cubic F12 K4 Mg3 Mn1 (Im$\bar{3}$m) by r²SCAN+U → energy above hull 3 meV/atom, density 3.24 g/cm³
trigonal Cl6 Rb1 Sr1 Tl1 (P$\bar{3}$1c) by r²SCAN+rVV10 → energy above hull 55 meV/atom, cohesive energy 3.33 eV/atom, density 3.27 g/cm³, formation energy with spin-orbit coupling -1.875 eV/atom
rhombohedral Lu2 Ni1 O6 Ti1 (R$\bar{3}$) by r²SCAN+U → energy above hull 92 meV/atom, density 8.06 g/cm³
K2AgIn3Se6 (C2/c) by r²SCAN+rVV10 → energy above hull 0.0 meV/atom, cohesive energy 3.34 eV/atom, density 4.65 g/cm³
trigonal Ba1 Mg2 O8 P2 (P$\bar{3}$) by r2SCAN → energy above hull 26 meV/atom, cohesive energy 5.63 eV/atom, density 3.13 g/cm³
triclinic C$_{16}$H$_{15}$ClN$_{2}$O (P$\bar{1}$) by r²SCAN+rVV10 → energy above hull 227 meV/atom, cohesive energy 5.00 eV/atom, density 1.40 g/cm³
rhombohedral Cd1 Hf3 O8 Rb2 (R3m) by r2SCAN → energy above hull 69 meV/atom, cohesive energy 6.09 eV/atom, density 6.31 g/cm³, formation energy with spin-orbit coupling -2.913 eV/atom
arcanite (K$_{2}$SO$_{4}$) by r2SCAN → energy above hull 0.0 meV/atom, cohesive energy 4.34 eV/atom, density 2.69 g/cm³; vs measured: density = 2662 kg/m³ (orthorhombic, 298 K)
trigonal Ag2 Gd1 Ho1 O4 (P$\bar{3}$m1) by r2SCAN (remark: 4f levels left out) → energy above hull 7 meV/atom, density 7.48 g/cm³, net moment without the 4f moments of Ho 0.00 μB per formula unit
orthorhombic O3 P1 Rb1 (Pnma) by r2SCAN → energy above hull 12 meV/atom, cohesive energy 4.97 eV/atom, density 3.09 g/cm³
monoclinic Cd2 K2 S4 Sr1 (C2/m) by r²SCAN+rVV10 → energy above hull 32 meV/atom, cohesive energy 3.45 eV/atom, density 3.56 g/cm³
orthorhombic Cr2 Er1 O8 Sm1 (F222) by r²SCAN+U (remark: 4f levels left out) → energy above hull 7 meV/atom, density 5.70 g/cm³, net moment without 4f moments 2 μB per formula unit